Computed values

At the DFT-r2SCAN level, Na3OsO4(OH)2 (#11) (remark: without LO-TO splitting) shows a highest-frequency Γ mode without LO–TO splitting of 3580 cm-1. According to DFT-r2SCAN, BaPaO3 (Pm-3m) (remark: has imaginary modes; without LO-TO splitting) has a highest-frequency Γ mode without LO–TO splitting of 469 cm-1. According to PET-OMat-S (machine-learned potential), CdHgZn4S6 (P3m1) (remark: without LO-TO splitting) has a highest-frequency Γ mode without LO–TO splitting of 321 cm-1. At the DFT-r2SCAN level, CsK2Ho(PO4)2 (#164) (remark: without LO-TO splitting) shows a highest-frequency Γ mode without LO–TO splitting of 1159 cm-1. At the r2SCAN+U level, MgMn4O8 (#7) (remark: without LO-TO splitting) shows a highest-frequency Γ mode without LO–TO splitting of 672 cm-1. According to r2SCAN+rVV10, Ba3Al3P5 (#167) (remark: without LO-TO splitting) has a highest-frequency Γ mode without LO–TO splitting of 465 cm-1. At the PET-OMat-S (machine-learned potential) level, ScCu2Al (Fm-3m) (remark: without LO-TO splitting) shows a highest-frequency Γ mode without LO–TO splitting of 275 cm-1. According to PET-MAD-S 1.6 (machine-learned potential), Mg4LaSi3 (#123) (remark: without LO-TO splitting) has a highest-frequency Γ mode without LO–TO splitting of 397 cm-1. At the DFT-PBEsol level, CdB2GeO6 (#148) (remark: without LO-TO splitting) shows a highest-frequency Γ mode without LO–TO splitting of 1226 cm-1. At the DFT-HSE06 level, WMoPt2 (#123) (remark: without LO-TO splitting) shows a highest-frequency Γ mode without LO–TO splitting of 227 cm-1. At the r2SCAN+rVV10 level, WMo2STe3Se2 (#8) (-1.5% biaxial strain in the (001) plane) (remark: without LO-TO splitting) shows a highest-frequency Γ mode without LO–TO splitting of 383 cm-1. At the DFT-r2SCAN level, Ti2ZrC (C2/m) (remark: without LO-TO splitting) shows a highest-frequency Γ mode without LO–TO splitting of 636 cm-1.